Formula & Space group & System & Method & Remark & Result \\
\hline
SrCuCrSe3 & P21/m & - & DFT (r2SCAN) & - & elastic stiffness C11 65.9 GPa; elastic stiffness C12 33.3 GPa; elastic stiffness C13 43.5 GPa; elastic stiffness C22 129 GPa; elastic stiffness C23 30.9 GPa; elastic stiffness C33 108 GPa \\
Eu$_2$CdP$_2$ & Cmc2$_1$, orthorhombic & - & r²SCAN+rVV10 & - & N_5d(E$_F$) of Eu in states/(eV·Eu atom) 0.046; N_4f(E$_F$) of Eu in states/(eV·Eu atom) 0.22; N_4d(E$_F$) of Cd in states/(eV·Cd atom) 0.001; N_3p(E$_F$) of P in states/(eV·P atom) 0.021 \\
PrCuCd & P-62m, hexagonal & (0001) slab, outermost layer Cu$_2$Cd$_3$, subsurface Pr$_3$Cu and, on the other side, outermost layer Pr$_3$Cu, subsurface Cu$_2$Cd$_3$ & DFT (r2SCAN) & - & mean E$_{surf}$ 1.10 J m-2; mean tensile surface stress averaged over in-plane directions 0.8 N/m \\
CsAcSnSe$_3$ & P2$_1$/m, monoclinic & - & r²SCAN+rVV10 & - & energy above the convex hull 42 meV/atom; atomization energy per atom 4.22 eV/atom; ρ$_{calc}$ 5.12 g cm⁻³; ΔE$_f$ with SOC -1.515 eV/atom \\
Li$_4$Be$_3$(PO$_4$)$_3$Br sodalite & - & - & DFT (r2SCAN) & - & maximum squared thickness-shear coupling factor 0.5 %; maximum effective transverse piezoelectric coefficient e$_{31}$,f 0.11 C/m2; (e$_{31}$,f²/ε)_max 0.26 GPa \\
Y$_2$Ir$_2$Zn$_3$ & C2/m, monoclinic & - & DFT (r2SCAN) & - & atomic volume 18 A^3/atom \\
Pb$_7$Cl$_2$F$_{12}$ & P-6, hexagonal & - & DFT (r2SCAN) & has imaginary modes & electronic contribution to the dielectric constant 3.69; index of refraction 1.92; birefringence Δn 0.041; sub-bandgap reflectance 0.099; electronic part of the polarisability (α$_{el}$) 40.8 Å³ per formula unit; maximum polar LO phonon wavenumber 354 cm^-1 \\
TaNbCN & Pmma, orthorhombic & - & PET-OMat-S (machine-learned potential) & - & frequency of the lowest Γ-point optical mode (negative values denote imaginary frequencies) 128.5 cm^-1 \\
SrIrZnGa & R3m, rhombohedral & - & DFT (r2SCAN) & - & density of states at the Fermi level 0.44 per eV per atom \\
Ga_Si substitutional impurity at the NiSi$_2$(111)∥Si(111) interface, type-A orientation & - & 1.95 x 10^14 cm^-2 & DFT (r2SCAN) & an idealized interface; this method failed its lab check & E(impurity at interface) − E(impurity in bulk Si) -0.63 eV; segregation energy E$_{seg}$ from the NiSi$_2$ interior 0.45 eV; ΔE for impurity transfer (bulk Si → bulk NiSi$_2$) -1.08 eV; Δφ$_{Bn}$, doped minus clean interface 0.06 eV \\
Sc4Sb3Te & Cmmm & - & RPBE & - & E$_{ad}$ of N using RPBE 0.37 eV \\
C15 TiCo$_2$ & - & applied [001]–[110] shear of +1.8% & hybrid DFT (HSE06) & - & frequency of the lowest Γ-point optical mode (negative values denote imaginary frequencies) -91.58 cm^-1 \\